DFT results

## Mg2SnBi in P1
r2SCAN+rVV10 results
Drude plasma frequency: 0.94 eV
root-mean-square Fermi velocity: 4.15 ×10⁵ m/s
λ × ρ0: 248 ×10⁻¹⁶ Ω m²
ωp,min: 0.65 eV
largest intraband plasma frequency: 1.29 eV
product of bulk resistivity and mean free path (ρ0λ) along the optimal axis: 142 ×10⁻¹⁶ Ω m²

## PtPdTe₃ in No. 166
r2SCAN+rVV10 results
Bader partial charge averaged over Pd sites: -0.17 e
Bader partial charge averaged over Pt sites: -0.46 e
Bader partial charge averaged over Te sites: 0.21 e

## Co₂Sc₃Ge₃ in No. 63, (001) surface, terminated by Sc over Co
r2SCAN results
work function Φ: 3.28 eV

## Ti₃FeS₆ in No. 148
r2SCAN results
μ0M: 0.15 T
spin polarization P at the Fermi energy: -47 %
expt.: Ti3FeS6 (phase not stated): saturation moment per atom 0.21 μB (saturation moment, per intercalated metal atom)